hexagonal Sn3IrRh2Sc3 in P-62m
functional: DFT-r2SCAN
energy above the convex hull: 32 meV/atom
cohesive energy Ec: 5.30 eV/atom
N(EF): 0.60 per eV per atom
γ_bare: 12.78 mJ/(mol K²)
calculated density: 8.68 g/cm^3
SOC-corrected formation energy: -0.864 eV/atom